First-principles data

| crystal | symmetry | system | experiment | method | remark | formation energy [eV atom⁻¹] |
|---|---|---|---|---|---|---|
| monoclinic PtPd2NiGe4 | No. 6 | - | - | PBEsol | - | -0.48 |
| tetragonal AgAlGeO4 | No. 82 | - | - | PBEsol | - | -1.79 |
| tetragonal YSiGe | No. 119 | 1 + 1 superlattice | - | r²SCAN+SOC | - | -0.57 |
| hexagonal Ta2V3Rh | No. 194 | - | - | r2SCAN | - | -0.31 |
| In2Te5O13 | P-1 | - | - | r²SCAN+rVV10 | - | -1.34 |
| orthorhombic Si2H6O2S | No. 63 | - | - | LAK | doubtful: it includes the strain energy of another functional's geometry | -0.31 |
| PdNi2CuIn6 | Pm | - | - | SevenNet-0 (machine-learned potential) | - | -0.20 |
| tetragonal Hf10FeSnSb4 | No. 97 | - | - | r2SCAN | - | -0.48 |
| SrFe(PO4)F2 | P21/c | - | - | r²SCAN+U | - | -2.90 |
| tetragonal Tl2CuCdCl6 | No. 87 | - | - | r²SCAN+U+rVV10 | - | -1.09 |
| tetragonal EuSb2O4I | No. 123 | - | - | MACE-MPA-0 (machine-learned potential) | - | -1.82 |
| tetragonal ADA (ADA) | - | - | formation enthalpy = -1059.8 kJ/mol (single crystal, 298.15 K) | HSE06 | - | -0.92 |